Simulation summary

When Cd1 Cu2 Ge1 Se2 Te2 in C2 is calculated with DFT (r2SCAN), the lattice thermal conductivity in its best direction at 300 K by the Boltzmann equation in r2SCAN is 4.23 W/(m K). When BeCN2 in I-42d (at 600 K) is calculated with DFT (r2SCAN), the cubic forces at classical thermal displacements percent of harmonic is 20, the four phonon percent of heat carrying phonons scattering is 20 and the tunnelling percent of conductivity is 9. We ran r²SCAN+U on a random alloy of Sr3VMnO7 in I4/mmm and found that its mean nearest neighbour distances (V–O) is 1.91 Å and its mean nearest neighbour distances (Mn–O) is 1.99 Å. When C6H10NO5P in P-1 is calculated with r²SCAN+rVV10 shifted to the HSE06 gap, the refractive index at 589 nm (at 36° from b) is 1.52, the refractive index at 589 nm (at 56° from a) is 1.76 and the refractive index at 589 nm (at 17° from c) is 1.80. We ran hybrid DFT (HSE06) on ordered Hf0.5Zr0.5Ge in Pmc21 (remark: doubtful: it includes the strain energy of another functional's geometry) and found that its formation energy is -0.82 eV per atom. When AgAl7 in C2/m is calculated with hybrid DFT (HSE06), the calculated band gap is 0.00 eV. When Cl4 Cs1 Cu1 K1 in P21/m is calculated with r²SCAN+U+rVV10, the mean Bader basin volume (Cs) is 37.5 Å³, the mean Bader basin volume (K) is 20.9 Å³, the mean Bader basin volume (Cu) is 12.4 Å³ and the mean Bader basin volume (Cl) is 32.6 Å³. We ran DFT (r2SCAN) on Hf1 In1 O6 Sb1 in P-31c and found that its gap slope with pressure is 50.5 meV/GPa, its calculated gap slope with log volume is -8.17 eV, its calculated least direct gap slope with log volume is -7.42 eV and its hydrostatic bulk modulus is 162 GPa.